Calculated properties

Crystal & Symmetry & Theory & Result \\
\hline
compound Co₂Al₉ & - & r2SCAN & relative formation volume ΔV_f/V_elements -1.75 %; ΔH_f -307 kJ/mol; energy above competing phases -25 kJ/mol; E-modulus 203 GPa; B 116 GPa; modulus of rigidity 84 GPa \\
Fe3 V13 & Amm2 & r2SCAN & energy above hull (E_hull) 23 meV/atom; crystal binding energy relative to isolated atoms 4.71 eV/atom; density of states at the Fermi level 0.88 per eV per atom; bare linear specific-heat coefficient γ_b 33.0 mJ/(mol K²); density 6.77 g cm⁻³ \\
Au2 Ca5 Sn1 & I4/mcm & r2SCAN & energy above hull (E_hull) 13 meV/atom; crystal binding energy relative to isolated atoms 3.31 eV/atom; density of states at the Fermi level 0.50 per eV per atom; bare linear specific-heat coefficient γ_b 9.44 mJ/(mol K²); density 5.08 g cm⁻³; formation energy per atom including spin-orbit coupling -0.751 eV/atom \\
Cu4 Mg1 P3 & P4/mmm & r2SCAN & energy above hull (E_hull) 77 meV/atom; crystal binding energy relative to isolated atoms 3.63 eV/atom; density of states at the Fermi level 0.20 per eV per atom; bare linear specific-heat coefficient γ_b 3.84 mJ/(mol K²); density 5.47 g cm⁻³ \\